First-principles data

Crystal  Space group  Functional  Result
In₃Pd₂Ru  P4/mmm  r²SCAN  mean atoms-in-molecules (AIM) basin volume for Ru 18.1 Å³; mean atoms-in-molecules (AIM) basin volume for Pd 18.4 Å³; mean atoms-in-molecules (AIM) basin volume for In 15.8 Å³
CsLiMo3O10  Pnma  r²SCAN  formation energy relative to the convex hull 1 meV per atom; E_coh 5.38 eV/atom; density ρ 4.21 g/cm^3